{"compound": "a-Si50N34H16 (density 2.310 g/cm³)", "method": "r2SCAN+rVV10", "remark": "a learned potential made the glass", "κ_min (Cahill-Pohl, 300 K) [W/mK]": 1.3, "high-temperature limit of the Cahill-Pohl minimum thermal conductivity [W/mK]": 1.7, "v_L [km s⁻¹]": 7.92, "v_T [km s⁻¹]": 4.67}